Calculated properties

Formula; Symmetry; System; Method; Result
K3ZnF6; P-1, triclinic; -1.5% biaxial strain in the (001) plane; DFT (PBEsol); softest optical mode frequency at q = 0 (negative if unstable) 35.86 1/cm
C4H6O4; P21/c; -; r²SCAN+rVV10; "carbon phonon band centre 910 1/cm; hydrogen phonon band centre 1673 1/cm; oxygen phonon band centre 506 1/cm"
HgCdTe2; Cm, monoclinic; p-type transport; HSE06 with spin–orbit coupling; "Seebeck coefficient at 600 K and a carrier concentration of 1e+18 cm⁻³ 492 uV/K; Seebeck coefficient at 600 K and a carrier concentration of 1e+19 cm⁻³ 341 uV/K; Seebeck coefficient at 600 K and a carrier concentration of 1e+20 cm⁻³ 161 uV/K; Seebeck coefficient at 600 K and a carrier concentration of 1e+21 cm⁻³ 52 uV/K"
FrInO; Cmce, orthorhombic; -; r²SCAN+rVV10; formation energy per atom -1.3 eV atom⁻¹